compound, space group, case, functional, remark, magnetic moment per atom [μB per atom]
Sr2MnO4, I4/mmm, -1.2% biaxial strain in the (100) plane, HSE06 hybrid DFT, not the ground state, 0.43
ordered In0.5Al0.5P, #122, -, r2SCAN+rVV10, -, 0.00
GeSiTe3, #162, -, rev-vdW-DF2, -, 0.00
ScTiCo2, Fm-3m, -, r2SCAN meta-GGA, -, 0.27
W2In2O5, #14, -, r2SCAN+rVV10, -, 0.00
rock-salt PbSe, #225, -, HSE06 hybrid DFT, -, 0.00
Hf5Ti8Se12S14, P-3m1, -, r2SCAN+rVV10, the magnetic order is undecided, 0.00
RhCoSr2, #10, -, r2SCAN meta-GGA, -, 0.00
Ba4Sb2N, #139, -, r2SCAN+rVV10, -, 0.11
InCo5Se8, #12, -, r2SCAN meta-GGA, -, 0.00
NiBaH3, #194, -, r2SCAN meta-GGA, the magnetic order is undecided, 0.00
Ac2CeNa3Se6, #12, -, r2SCAN+rVV10, -, 0.00